* AsGaO3 (space group No. 160): DFT (r2SCAN) formation energy -1.63 eV per atom